- monoclinic Ag8Bi7F32Ga (C2/m, monoclinic): r2SCAN0 cell volume V (Z = 2) 1436 Å³, volume per atom 14.96 Å³